At the r²SCAN level, Hf2PdSb [P2_1/m] shows a σ_abs/V for a small spherical nanoparticle in water at λ = 400–700 nm of 13 μm²/μm³ and a σ_abs/V for a small spherical nanoparticle in water at λ = 700–1350 nm of 7.4 μm²/μm³. At the r²SCAN level, Pt2AlCrO8 [Immm] shows a σ_abs/V for a small spherical nanoparticle in water at λ = 400–700 nm of 6.9 μm²/μm³ and a σ_abs/V for a small spherical nanoparticle in water at λ = 700–1350 nm of 9.0 μm²/μm³. According to r²SCAN, Ru2CuZn [P4mm] has a σ_abs/V for a small spherical nanoparticle in water at λ = 400–700 nm of 7.3 μm²/μm³ and a σ_abs/V for a small spherical nanoparticle in water at λ = 700–1350 nm of 2.6 μm²/μm³. At the r²SCAN level, Co3Sn2Se2 [R-3m] shows a σ_abs/V for a small spherical nanoparticle in water at λ = 400–700 nm of 10 μm²/μm³ and a σ_abs/V for a small spherical nanoparticle in water at λ = 700–1350 nm of 4.3 μm²/μm³.